Simulation summary

1. KMgP [P4/nmm]: PBEsol, with HSE06's band energies percentage of n-type resistivity due to acoustic-phonon scattering, rounded to the nearest 5% 0.00 %, electron transport relaxation time τ<sub>e</sub> 28 fs, electron mobility along the highest-mobility axis (full matrix elements) 230 cm²/(V s), absolute value of the Seebeck coefficient S at n = 10¹⁸ cm⁻³ (n-type, same model) 270 uV/K, conduction-band density-of-states mass from the HSE06 band structure 0.22 m₀, acoustic scattering fraction of the p-type resistivity ρ<sub>ac</sub>/ρ (nearest 5%) 5 %